r2SCAN+rVV10 predicts that arsenic dioxide in Pc, #7 has a per-atom electron population of the occupied As(4s) states of 1.0, a normalized first moment of the occupied As 4s projected density of states about the VBM of -7.67 eV, a per-atom electron population of the occupied As(4p) states of 1.4, a normalized first moment of the occupied As 4p projected density of states about the VBM of -4.76 eV, a per-atom electron population of the occupied O(2p) states of 4.9 and a normalized first moment of the occupied O 2p projected density of states about the VBM of -3.08 eV.
r2SCAN predicts that Y$_{2}$ZnSi$_{2}$ in C2/m, #12 has a per-atom electron population of the occupied Y(4d) states of 2.3, a DOS-weighted average of E − E$_{F}$ over occupied Y 4d states of -2.16 eV, a per-atom electron population of the occupied Zn(3d) states of 9.9, a DOS-weighted average of E − E$_{F}$ over occupied Zn 3d states of -7.85 eV, a per-atom electron population of the occupied Si(3p) states of 3.2 and a DOS-weighted average of E − E$_{F}$ over occupied Si 3p states of -3.02 eV.
r2SCAN+rVV10 predicts that Cs$_{2}$NaInAt$_{6}$ in Fm$\bar{3}$m, #225 has a per-atom electron population of the occupied At(6p) states of 5.4 and a normalized first moment of the occupied At 6p projected density of states about the VBM of -1.29 eV.
r2SCAN gives ZrPd2Pt in Cmcm a per-atom electron population of the occupied Zr(4d) states of 2.8, a DOS-weighted average of E − E$_{F}$ over occupied Zr 4d states of -3.32 eV, a per-atom electron population of the occupied Pd(4d) states of 9.3, a DOS-weighted average of E − E$_{F}$ over occupied Pd 4d states of -3.37 eV, a per-atom electron population of the occupied Pt(5d) states of 9.0 and a DOS-weighted average of E − E$_{F}$ over occupied Pt 5d states of -3.61 eV.
r2SCAN gives CsHg3F9 in P6/mmm a per-atom electron population of the occupied Cs(5p) states of 6.0, a DOS-weighted average of E − E$_{F}$ over occupied Cs 5p states of -5.98 eV, a per-atom electron population of the occupied Hg(5d) states of 9.6, a DOS-weighted average of E − E$_{F}$ over occupied Hg 5d states of -4.78 eV, a per-atom electron population of the occupied F(2p) states of 5.7 and a DOS-weighted average of E − E$_{F}$ over occupied F 2p states of -2.76 eV.
r2SCAN predicts that NaLiNpS$_{3}$ in P2$_{1}$/m, #11 has a per-atom electron population of the occupied Np(6d) states of 2.3, a per-atom electron population of the occupied Np(5f) states of 3.9, a normalized first moment of the occupied Np 5f projected density of states about the VBM of -0.72 eV, a per-atom electron population of the occupied S(3p) states of 4.7 and a normalized first moment of the occupied S 3p projected density of states about the VBM of -1.88 eV.
r2SCAN predicts that Ni$_{2}$RhZnN in P4/mmm, #123 has a per-atom electron population of the occupied Ni(3d) states of 8.8, a DOS-weighted average of E − E$_{F}$ over occupied Ni 3d states of -1.97 eV, a per-atom electron population of the occupied Rh(4d) states of 8.3, a DOS-weighted average of E − E$_{F}$ over occupied Rh 4d states of -2.88 eV, a per-atom electron population of the occupied Zn(3d) states of 10 and a DOS-weighted average of E − E$_{F}$ over occupied Zn 3d states of -7.38 eV.
r2SCAN predicts that MgPd$_{2}$CuGa$_{2}$ in P$\bar{3}$m1, #164 has a per-atom electron population of the occupied Pd(4d) states of 9.4, a DOS-weighted average of E − E$_{F}$ over occupied Pd 4d states of -3.71 eV, a per-atom electron population of the occupied Cu(3d) states of 9.8, a DOS-weighted average of E − E$_{F}$ over occupied Cu 3d states of -3.33 eV, a per-atom electron population of the occupied Ga(4s) states of 1.2 and a DOS-weighted average of E − E$_{F}$ over occupied Ga 4s states of -7.24 eV.